crystal	space group	system	theory	remark	formation energy with Fermi level in mid gap [eV]
Ag2CdSnSe2S2	Fmm2	Sr substitutional on Ag, growth conditions most conducive to defect formation	r2SCAN+rVV10 with HSE06 band edges	-	1.25
CdAl4Sb4S	R3m	C substitutional on Sb, 3a site (0, 0, 0.74), most favorable growth conditions for the defect	r2SCAN+rVV10 with HSE06 band edges	-	2.06
AgIn5Se8	P-42m	Sn on In's site, site 4m at 0 0.5 0.25, in the growth that favours it most	r2SCAN+rVV10 with HSE06 band edges	-	0.30
Sr4Hf3SnO12	P-1	Pm on Sr's site, site 2i at 0.01 0.52 0.25, in the growth that favours it most	r2SCAN with HSE06 band edges	-	0.04
ordered Cd0.8Zn0.2Se	R3m	Zn on the Cd site, 3a site (0, 0, 0.2), most favorable growth conditions for the defect	r2SCAN+rVV10 with HSE06 band edges	-	-0.02
SbPS4	P-1	S vacancy, site 2i at 0.2 0.87 0.75, in the growth that favours it most	r2SCAN+rVV10 with HSE06 band edges	further charges may be stable	0.99
Ba2WO3F4	Cc	Ba vacancy, site 4a at 0 0.12 0, in the growth that favours it most	r2SCAN with HSE06 band edges	-	2.84
ordered In0.5Ga0.5N	I-42d	Si substitutional on Ga, at the chemical potentials of the host's decomposition phases	r2SCAN with HSE06 band edges	Its formation energy is below zero at every Fermi level, so either the crystal takes up this defect in bulk, or a competing phase that would limit it isn't listed	-1.03
FeSi-type RuSi	P213	In on Si's site, in the growth that favours it most	r2SCAN with HSE06 band edges	-	1.39
AuAsO4	C2/c	Au monovacancy, at the chemical potentials of the host's decomposition phases	r2SCAN with HSE06 band edges	-	4.84
polar orthorhombic hafnium dioxide	Pca2_1	Se substitutional on O, 4a site (0.13, 0.43, 0.36), most favorable growth conditions for the defect	r2SCAN with HSE06 band edges	further charges may be stable	3.45
Ag2SnTe2S	Cmc2_1	Ag monovacancy, growth conditions most conducive to defect formation	r2SCAN+rVV10 with HSE06 band edges	-	0.34
Ca6Bi2AsP	P2_1/c	O substitutional on Bi, growth conditions most conducive to defect formation	r2SCAN+rVV10 with HSE06 band edges	-	2.07
AsS2	P2_1	Br substitutional on S, 2a site (0.32, 0.51, 0.44), most favorable growth conditions for the defect	r2SCAN+rVV10 with HSE06 band edges	-	1.43
zinc gallium sulfide (ZnGa2S4)	P-42m	H interstitial defect, growth conditions most conducive to defect formation	r2SCAN with HSE06 band edges	-	1.19
rhombohedral bismuth iodide	R-3	Eu substitutional on Bi, at the chemical potentials of the host's decomposition phases	r2SCAN+rVV10 with HSE06 band edges	further charges may be stable	0.52